First-principles data

[DFT-PBEsol] BaTiO3 (#38): unit-cell volume = 128.5 Å³, number of formula units Z = 2, volume per atom = 12.85 Å³
[DFT-r2SCAN] Mn4Rh4Bi3Sb (#215): unit-cell volume = 240.2 Å³, number of atoms in the cell = 12, volume per atom = 20.02 Å³